Calculated properties

Task: estimate the DFT-PBEsol result for ordered Ge2PBr0.5I0.5 (Cm, no. 8) (with the lattice vectors of Ge4As2BrI).
Answer: mean distance to the nearest neighbour 2.628 Å and mean distance from the P site to its 6 nearest neighbours 2.712 Å

Q: What does DFT-PBEsol give for the (111) face of Cu (film 4.1 angstroms in thickness)?
A: The mean distance to the nearest neighbour is 2.507 Å, the distance between the film's outermost nuclei is 2.040 Å and the shortest distance between two atoms is 2.507 Å.

Task: estimate the DFT-PBEsol result for the (001) face of alpha-Fe (film 10.1 angstroms in thickness).
Answer: mean distance to the nearest neighbour 2.409 Å, distance between the film's outermost nuclei 8.385 Å and shortest distance between two atoms 2.403 Å

Q: What does DFT-PBEsol give for Li2CN2 (I4/mmm, no. 139) (shear strain of +1.8% between the [100] and [001] directions)?
A: The mean distance to the nearest neighbour is 1.563 Å, the shortest distance from N to its first shell of neighbours is 1.235 Å and the longest distance from N to its first shell of neighbours is 1.235 Å.

Q: What does DFT-PBEsol give for ordered Mg0.5Zn0.5O (R3m, no. 160) (-2.25% (10-10) biaxial strain, out-of-plane dimension fixed)?
A: The mean distance to the nearest neighbour is 1.940 Å, the shortest distance from Mg to its first shell of neighbours is 1.935 Å and the longest distance from Mg to its first shell of neighbours is 1.944 Å.

Task: estimate the DFT-PBEsol result for the (110) face of ordered Hf0.5Zr0.5O2 (I41/a, no. 88) (film 7.1 angstroms in thickness).
Answer: mean distance to the nearest neighbour 2.008 Å, distance between the film's outermost nuclei 5.674 Å and shortest distance between two atoms 1.981 Å

Task: estimate the DFT-PBEsol result for C14 SrMg2 (with the lattice vectors of BaMg2).
Answer: mean distance to the nearest neighbour 3.401 Å and mean distance from the Sr site to its 16 nearest neighbours 3.853 Å

Q: What does DFT-PBEsol give for rock-salt SrS (shear strain of +4.5% between the [001] and [110] directions)?
A: The mean distance to the nearest neighbour is 2.985 Å, the shortest distance from Sr to its first shell of neighbours is 2.985 Å and the longest distance from Sr to its first shell of neighbours is 2.985 Å.

Q: What does DFT-PBE give for the (100) surface of YScInN3 (Imm2) (8.4 Å film)?
A: The mean distance to the nearest neighbour is 2.215 Å, the distance between the film's outermost nuclei is 6.668 Å and the shortest distance between two atoms is 2.065 Å.

Task: estimate the DFT-PBEsol result for CuAl (Pmmn, no. 59) (with the lattice vectors of AgAl).
Answer: mean distance to the nearest neighbour 2.663 Å and mean distance from the Cu site to its 12 nearest neighbours 2.835 Å

Task: estimate the DFT-PBEsol result for LuCd (Pm-3m, no. 221) (with the lattice vectors of LuZn).
Answer: mean distance to the nearest neighbour 2.974 Å and mean distance from the Cd site to its 8 nearest neighbours 2.974 Å

Q: What does DFT-r2SCAN give for the (100) face of Pb2SnSe3 (Immm, no. 71) (film 8.5 angstroms in thickness)?
A: The mean distance to the nearest neighbour is 2.797 Å, the distance between the film's outermost nuclei is 6.645 Å and the shortest distance between two atoms is 2.737 Å.